tetragonal LaPdBi₂ (P4/nmm, #129) by r²SCAN+rVV10 → states at the Fermi level per eV per atom of its element (La 5d) 0.66, states at the Fermi level per eV per atom of its element (La 4f) 0.14, states at the Fermi level per eV per atom of its element (Pd 4d) 0.51, states at the Fermi level per eV per atom of its element (Bi 6s) 0.022, states at the Fermi level per eV per atom of its element (Bi 6p) 0.62
ZrTa2Ir2Ga2 (R-3m) by r2SCAN → states at the Fermi level per eV per atom of its element (Zr 4d) 0.47, states at the Fermi level per eV per atom of its element (Ta 5d) 0.16, states at the Fermi level per eV per atom of its element (Ir 5d) 0.11, states at the Fermi level per eV per atom of its element (Ga 4s) 0.002, states at the Fermi level per eV per atom of its element (Ga 4p) 0.15